Computed values

formula & space group & theory & volume of the conventional unit cell (hexagonal axes) [Å³] & number of formula units Z & volume per atom [Å³] \\
\hline
rhombohedral GaKNi₃S₂ & R-3m & r2SCAN meta-GGA & 416.2 & 3 & 19.82 \\